Simulation summary

compound & space group & functional & result & measured \\
\hline
CeRuH$_{6}$ & R$\bar{3}$m & r²SCAN & energy above hull 88 meV/atom; cohesive energy 3.38 eV/atom; density 6.28 g/cm³ & - \\
C$_{2}$H$_{8}$AgClN$_{2}$O$_{4}$ & P2$_{1}$/c & r2SCAN+rVV10 & energy above hull 617 meV/atom; cohesive energy 3.54 eV/atom; density 2.73 g/cm³ & - \\
NaAcCr$_{2}$O$_{8}$ & I$\bar{4}$m2 & r²SCAN & energy above hull 0.0 meV/atom; cohesive energy 5.27 eV/atom; density 4.34 g/cm³; formation energy with spin-orbit coupling -2.413 eV/atom & - \\
calcium hexafluoroplatinate (CaPtF$_{6}$) & R$\bar{3}$ & r²SCAN & energy above hull 0.0 meV/atom; cohesive energy 4.22 eV/atom; density 4.95 g/cm³; formation energy with spin-orbit coupling -2.607 eV/atom & density 4.86 g/cm³ (LiSbF6 type, powder) \\
CaFe2Cl8 & C2/c & r2SCAN+U+rVV10 & energy above hull 53 meV/atom; density 2.40 g/cm³ & - \\
Ca$_{2}$Sb$_{2}$O$_{2}$Se$_{3}$ & C2/m & r²SCAN & energy above hull 4 meV/atom; cohesive energy 4.14 eV/atom; density 4.96 g/cm³; formation energy with spin-orbit coupling -1.635 eV/atom & - \\
Al$_{4}$VO$_{7}$ & Cmcm & r2SCAN+U & energy above hull 103 meV/atom; density 3.27 g/cm³ & - \\
C$_{18}$H$_{17}$F$_{3}$N$_{2}$ & P$\bar{1}$ & r2SCAN+rVV10 & energy above hull 277 meV/atom; cohesive energy 4.94 eV/atom; density 1.39 g/cm³ & - \\